DFT results

compound	space group	method	result
orthorhombic Rh2Sn	Pnma	GGA-PBEsol	cell volume V (12 atoms) 187.1 Å³
tetragonal CCoNp	P42/mmc	r2SCAN meta-GGA	volume of the conventional unit cell 93.96 Å³; number of formula units Z 2
tetragonal Al2Rh3Zn	P4/mmm	r2SCAN meta-GGA	unit cell volume 79.20 Å³; number of atoms in the cell 6
monoclinic Ca2F8Rh	C2/m	GGA-PBEsol	unit cell volume (22 atoms) 293.5 Å³
half-Heusler TiNiPb	F-43m	DFT-LDA	unit cell volume 207.8 Å³; number of atoms in the cell 12
cubic GdLiPdSn	F-43m	r2SCAN meta-GGA	unit cell volume 308.2 Å³; number of atoms in the cell 16
CoGa2O4	Imma	r²SCAN+D4	volume of the conventional unit cell (28 atoms) 284.8 Å³
tetragonal CaGe2MnPt	I-4m2	r2SCAN meta-GGA	unit cell volume 184.0 Å³; number of atoms in the cell 10